First-principles data

crystal & symmetry & system & method & remark & result & experiment \\
\hline
C$_4$H$_{14}$F$_5$InN$_2$ & Ibam & - & r2SCAN+rVV10 & - & energy above the convex hull 51 meV atom⁻¹; atomization energy per atom 4.00 eV per atom; density ρ 2.31 g/cm3 & - \\
Ga$_3$NiY & I$\bar{4}$m2 & - & r2SCAN meta-GGA & - & spectral position of the reflectivity minimum 630 nm; dip reflectivity R$_{dip}$ 45 % & - \\
Sb substituting for Si at the PdSi(001)/Si(111) interface & - & 0.65×10¹⁴ cm⁻² & r2SCAN meta-GGA & an idealized interface; this method failed its lab check & change in electron barrier height upon doping -0.03 eV & - \\
Ba$_3$Sb$_2$P$_4$O$_{16}$ & C2/c & - & r2SCAN meta-GGA & - & electron effective mass m* 9.10 m_0 & - \\
C$_{14}$H$_{16}$N$_2$O$_6$ & P$\bar{1}$ & 4 GPa & r2SCAN+D3(BJ) & - & theoretical energy band gap 1.70 eV & - \\
AlPd$_2$ & Fm$\bar{3}$m & (331) surface plane & DFT (PBEsol) & - & workfunction 4.71 eV & - \\
Sm$_2$SiO$_4$Se & Pbcm & - & r2SCAN meta-GGA & 4f levels left out & energy above the convex hull 0.0 meV atom⁻¹; density ρ 6.60 g/cm3 & density 6.595 g/cm³ (orthorhombic, calculated from X-ray cell) \\
IrRhSr & Imma & - & r2SCAN meta-GGA & metallic, and in good metals electrons carry most of the heat & B/G ratio 2.69; longitudinal sound velocity v$_L$ 4.33 km s⁻¹; v$_t$ 2.16 km s⁻¹; mean sound speed 2.42 km s⁻¹; θ$_D$ 270 K; minimum lattice thermal conductivity 0.68 W/(m K) & - \\
BaS$_3$O$_9$ & P2$_1$ & - & r2SCAN meta-GGA & - & powder d$_{eff}$ 0.91 pm/V; d$_{max}$ for E(2ω) ∥ E(ω) 1.66 pm/V; Miller's delta 0.304 pm/V & - \\
C$_{13}$H$_{10}$N$_4$Te$_5$ & C2 & biaxially strained by +0.75% in the (010) plane & PET-OMAD-S+D3(BJ) (machine-learned potential) & doubtful: it relaxed to a cell whose proportions differ from the given one's by over 8% & E$_{strained}$ − E$_{unstrained}$ 0.164 meV atom⁻¹; average in-plane stress (tensile positive) 0.241 GPa & - \\
Sn$_3$MgLa$_5$ & P6$_3$/mcm & - & r2SCAN meta-GGA & - & ΔH$_f$ -0.72 eV per atom & - \\
NbTaO$_2$N$_2$ & C2/m & - & r2SCAN meta-GGA & - & bulk modulus K 220 GPa & - \\
CuYBaTe$_2$S & Cmcm & - & r2SCAN with spin–orbit coupling & The undoped crystal's own electrons and holes change the coefficient by 10 μV/K or more up to 10¹⁹ per cm³ at 900 K, and the second set's often at heavier doping and lower temperature too. Those values hang on the gap, and on giving electrons and holes the same relaxation time. r2SCAN usually makes a gap too narrow. HSE06 gives these bands a gap of 1.06 eV & intrinsic Seebeck coefficient at 600 K with DOS scattering -290 μV/K; intrinsic Seebeck coefficient at 900 K with DOS scattering -272 μV/K & - \\
Ni$_4$Ca$_2$SrBaSi$_4$ & I4mm & - & DFT (PBEsol) & - & bulk modulus K 29 GPa & - \\
Sn$_2$Cu$_4$MgSc & P4/mmm & - & r2SCAN meta-GGA & - & electronic DOS at the Fermi energy 0.25 per eV per atom & - \\
chalcopyrite CdSiSb$_2$ & - & free holes & HSE06 with spin–orbit coupling & - & maximum power factor divided by relaxation time at room temperature 4.8 ×10¹⁰ W/(m K² s); maximum power factor divided by relaxation time at 600 K 16 ×10¹⁰ W/(m K² s); maximum power factor divided by relaxation time at 900 K 32 ×10¹⁰ W/(m K² s) & - \\